Computed values

At the DFT-PBEsol level, ZnSnP2 (zinc tin diphosphide) (Fdd2) shows a unit cell volume (Z = 8) of 713.5 Å³. At the PBE0 level, CsClO4 (I41/amd) shows a unit cell volume (Z = 4) of 467.5 Å³. According to r2SCAN+rVV10, NH4Sn(HPO4)F (Pnma) has a unit cell volume (Z = 4) of 518.4 Å³. At the DFT-HSE06 level, CuPd2Sn4 (C2/m) shows a unit cell volume (Z = 2) of 291.0 Å³. According to PET-OMat-S (machine-learned potential), Fe5In (P4/mmm) has a unit cell volume of 78.17 Å³ and a number of formula units Z of 1. At the DFT-r2SCAN level, TiTa2Rh (P4mm) shows a unit cell volume of 65.76 Å³, a number of formula units Z of 1 and a volume per atom of 16.44 Å³. According to MACE-MPA-0 (machine-learned potential), SeSrTe (Cc) has a unit cell volume of 404.8 Å³ and a number of formula units Z of 4. At the DFT-HSE06 level, NiAuSn6 (R-3) shows a unit cell volume (hexagonal axes) of 572.7 Å³ and a number of formula units Z of 3. According to PET-OMat-S (machine-learned potential), ZrTi2Cr2N5 (R3m) has a unit cell volume (hexagonal axes) of 292.3 Å³ and a number of formula units Z of 3. According to r2SCAN+rVV10, Tl2OsCl6 (thallium(I) hexachloroosmate(IV)) (C2/m) has a unit cell volume (18 atoms) of 455.6 Å³. According to r2SCAN+rVV10, Bi3Br4V2 (P-1) has a unit cell volume (18 atoms) of 573.7 Å³. According to rev-vdW-DF2, BaS4Sr3 (Pm-3m) has a unit cell volume of 233.9 Å³ and a number of atoms in the cell of 8. According to DFT (LDA), Li2Rb2SeTe (Imma) has a unit cell volume of 651.7 Å³, a number of formula units Z of 4 and a volume per atom of 27.15 Å³. At the PBE+D3(BJ) level, CdI2-type hafnium(IV) sulfide shows a unit cell volume of 64.53 Å³ and a number of atoms in the cell of 3. At the DFT-r2SCAN level, Ge2HNi6 (Fm-3m) shows a unit cell volume of 361.4 Å³ and a number of atoms in the cell of 36. At the r2SCAN+U+rVV10 level, Br8CsPb2V (P-1) shows a unit cell volume (12 atoms) of 398.0 Å³. At the DFT-HSE06 level, Mo5W3 (C2) shows a unit cell volume (16 atoms) of 249.0 Å³ and a volume per atom of 15.56 Å³. At the DFT-r2SCAN level, LuOs4Sc (P6_3mc) shows a unit cell volume (Z = 2) of 203.3 Å³. At the DFT-r2SCAN level, CuEuPt4 (P-6m2) shows a unit cell volume of 107.3 Å³ and a number of formula units Z of 1. According to PBE+U, GdNi8Rh2Si2 (P4/nmm) has a unit cell volume of 333.8 Å³ and a number of atoms in the cell of 26. At the DFT-PBEsol level, Ga2NP (Pmc2_1) shows a unit cell volume of 122.5 Å³ and a number of formula units Z of 2. At the DFT (LDA) level, MgS2 (R-3m) shows a unit cell volume (hexagonal axes, Z = 3) of 176.5 Å³. At the DFT-r2SCAN level, BeF2 (beryllium difluoride) (P4_122) shows a unit cell volume (Z = 4) of 152.6 Å³. At the DFT-r2SCAN level, Ni2SnZr2 (P4_2/mnm) shows a unit cell volume of 340.6 Å³, a number of atoms in the cell of 20 and a volume per atom of 17.03 Å³. According to DFT-r2SCAN, HfN2OZr (I4mm) has a unit cell volume (Z = 2) of 174.8 Å³. At the SCAN+rVV10 level, C2ClFLa2N4 (Pm) shows a unit cell volume (10 atoms) of 150.2 Å³. According to DFT-r2SCAN, wurtzite-stannite CZGeS (Pmn2_1) has a unit cell volume (16 atoms) of 296.5 Å³ and a volume per atom of 18.53 Å³. According to DFT-PBEsol, InPt2Te3 (P-3m1) has a unit cell volume (6 atoms) of 141.4 Å³ and a volume per atom of 23.57 Å³. According to DFT-PBE, Fe2GaMn (Fm-3m) has a unit cell volume of 184.6 Å³ and a number of atoms in the cell of 16. According to DFT-r2SCAN, GeS8Sc2Zr2 (P2_1/c) has a unit cell volume (Z = 4) of 1197 Å³ and a volume per atom of 23.02 Å³. According to r2SCAN+rVV10, Au(H5O2)(NO3)4·H2O (C2/c) has a unit cell volume (Z = 4) of 1072 Å³. At the RPBE level, Ge2Pt3Zn3 (R3m) shows a unit cell volume (hexagonal axes, Z = 3) of 422.3 Å³.